Hf₃AlC (space group Cmcm) | PET-OMat-S (machine-learned potential) | conventional cell volume (20 atoms): 348.1 Å³ | volume per atom: 17.41 Å³
AlTi₄N₃ (space group P6₃/mmc) | r²SCAN | conventional cell volume (Z = 2): 180.0 Å³
Bi₂O₂S (space group I4/mmm) | r²SCAN | conventional cell volume (Z = 2): 177.3 Å³
rock-salt ZrN (space group Fm-3m) | SevenNet-0 (machine-learned potential) | conventional cell volume (8 atoms): 98.35 Å³
CsRb(N₃)₂ (space group P4/mbm) | r²SCAN | conventional cell volume: 645.1 Å³ | number of formula units Z: 4
Sc₂MnCuC (space group P4/mmm) | r²SCAN | conventional cell volume: 77.65 Å³ | number of atoms in the cell: 5
HfTaSnC (space group P-3m1) | r²SCAN | conventional cell volume: 131.7 Å³ | number of formula units Z: 2
Ni₂Ir₅Au₂ (space group P-3m1) | r²SCAN | conventional cell volume (9 atoms): 128.2 Å³
Hg3Zn3Se2S4 (space group P-4m2) | r²SCAN | conventional cell volume: 283.8 Å³ | number of formula units Z: 1 | volume per atom: 23.65 Å³
ordered Ge₀.₅Si₀.₅O₂ (space group F-43m) | PBEsol | conventional cell volume: 453.9 Å³ | number of atoms in the cell: 24
ScCu2InO4 (space group P-3m1) | PBE | conventional cell volume (8 atoms): 109.4 Å³
CaPb2O5 (space group P-1) | PBEsol | conventional cell volume: 236.0 Å³ | number of atoms in the cell: 16 | volume per atom: 14.75 Å³
KPtPaS₃ (space group Cmcm) | r²SCAN | conventional cell volume: 566.9 Å³ | number of formula units Z: 4
β-Hg (space group I4/mmm) | optB88-vdW (remark: doubtful: it relaxed to a cell whose proportions differ from the given one's by over 8%) | conventional cell volume: 58.18 Å³ | number of atoms in the cell: 2
Pd2CuSn (space group Pmmn) | r²SCAN | conventional cell volume (Z = 2): 122.8 Å³ | volume per atom: 15.35 Å³
Cs4Te3SeS2 (space group P1) | r2SCAN+rVV10 | conventional cell volume: 387.4 Å³ | number of atoms in the cell: 10
ε-W₂C | optB86b-vdW | conventional cell volume: 112.7 Å³ | number of atoms in the cell: 9
BaPd (space group Cmcm) | PET-OMAD-S (machine-learned potential) | conventional cell volume (8 atoms): 233.1 Å³ | volume per atom: 29.14 Å³
CsAgTe₂ (space group C2/m) | r²SCAN | conventional cell volume: 610.4 Å³ | number of formula units Z: 4
HfTi3O8 (space group P422) | HSE06 | conventional cell volume: 117.6 Å³ | number of formula units Z: 1 | volume per atom: 9.798 Å³
Sn5S2Se3 (space group R-3m) | r²SCAN | conventional cell volume (hexagonal axes): 779.0 Å³ | number of formula units Z: 3 | volume per atom: 25.97 Å³
InTi₈Sn₇F₄₈ (space group Cmmm) | r²SCAN | conventional cell volume: 4810 Å³ | number of atoms in the cell: 256
Hf₃PbO₈ (space group I-42m) | r²SCAN | conventional cell volume: 277.3 Å³ | number of atoms in the cell: 24
orthorhombic HoCoO₃ | r2SCAN+U | conventional cell volume (20 atoms): 202.2 Å³ | volume per atom: 10.11 Å³
HfZr₂PtSe₈ (space group P1) | rev-vdW-DF2 | conventional cell volume: 576.1 Å³ | number of formula units Z: 2
In₂Ga₂NAs₃ (space group Cm) | GFN1-xTB (tight binding) | conventional cell volume (16 atoms): 347.8 Å³ | volume per atom: 21.73 Å³
WGeSi₂O₈ (space group C2/m) | PET-MAD-S 1.6 (machine-learned potential) | conventional cell volume: 218.7 Å³ | number of atoms in the cell: 24 | volume per atom: 9.114 Å³
MgPdIn₃ (space group P2₁/c) | r²SCAN | conventional cell volume: 421.8 Å³ | number of atoms in the cell: 20
MgSc₄Ir₂ (space group R-3m) | PBEsol | conventional cell volume (hexagonal axes): 404.3 Å³ | number of formula units Z: 3
AgAsO₄ (space group C2/c) | r2SCAN+rVV10 | conventional cell volume (Z = 4): 343.2 Å³ | volume per atom: 14.30 Å³
Ti₃AlC (space group Pm-3m) | r²SCAN | conventional cell volume (Z = 1): 72.35 Å³ | volume per atom: 14.47 Å³
Si₂GeC (space group P-4m2) | PET-OMat-S (machine-learned potential) | conventional cell volume (Z = 1): 61.38 Å³